Computed values

1. δ′-Ti2N: r2SCAN meta-GGA constant-volume heat capacity at 50 K 5.4 J/(mol K), constant-volume heat capacity at 100 K 21.3 J/(mol K), constant-volume heat capacity at 200 K 44.7 J/(mol K), constant-volume heat capacity at 298 K 57.0 J/(mol K), constant-volume heat capacity at 600 K 69.3 J/(mol K), constant-volume heat capacity at 1000 K 72.9 J/(mol K)